Calculated properties

When FeTi2Si2 (space group C2/m) is calculated with PBEsol, the unit-cell volume is 274.5 Å³, the number of atoms in the cell is 20 and the volume per atom is 13.72 Å³.

When CaAsO3 (space group R-3) is calculated with SevenNet-l3i5+D3(BJ) (machine-learned potential), the unit-cell volume (hexagonal axes) is 345.4 Å³, the number of formula units Z is 6 and the volume per atom is 11.51 Å³.

We ran PBEsol on Al4AsBi3 (space group P-4m2) and found that its unit-cell volume (Z = 1) is 235.9 Å³.

We ran PBE on NaAgCl2 (space group Pmmn) and found that its unit-cell volume (8 atoms) is 182.2 Å³ and its volume per atom is 22.78 Å³.

We ran r²SCAN on InWO4 (space group P2/c) and found that its unit-cell volume is 144.5 Å³ and its number of formula units Z is 2.

We ran r²SCAN on Li2MgBr4 (space group I-42m) and found that its unit-cell volume (Z = 2) is 401.4 Å³ and its volume per atom is 28.67 Å³.

We ran LDA on VMnCoCu (space group Pmmm) (remark: doubtful) and found that its unit-cell volume is 43.08 Å³, its number of atoms in the cell is 4 and its volume per atom is 10.77 Å³.

We ran r²SCAN on MnCuAl2 (space group P4/mmm) and found that its unit-cell volume is 53.16 Å³ and its number of atoms in the cell is 4.

When C4Cl3CoO4Ge (space group R3) is calculated with rev-vdW-DF2, the unit-cell volume (hexagonal axes, Z = 3) is 755.2 Å³.

We ran HSE06 on MgAl2Ge2 (space group P-3m1) and found that its unit-cell volume (5 atoms) is 98.61 Å³ and its volume per atom is 19.72 Å³.

When Cs2CrSnCl6 (space group C2/c) is calculated with r2SCAN+U+rVV10, the unit-cell volume is 1190 Å³ and the number of formula units Z is 4.

We ran r²SCAN on InAl3Sb4 (space group I-42m) and found that its unit-cell volume (16 atoms) is 493.2 Å³ and its volume per atom is 30.83 Å³.

We ran Stillinger-Weber (force field) on HgZn4Te5 (space group R3m) and found that its unit-cell volume (hexagonal axes) is 881.3 Å³ and its number of atoms in the cell is 30.

We ran r²SCAN on Nb6AlPb (space group P4/nmm) and found that its unit-cell volume (Z = 2) is 310.9 Å³.

We ran PET-OMat-S (machine-learned potential) on InGeSb (space group R3m) and found that its unit-cell volume (hexagonal axes) is 265.5 Å³ and its number of atoms in the cell is 9.

When HfGeSiO6 (space group P2) is calculated with PBEsol, the unit-cell volume (Z = 1) is 162.1 Å³.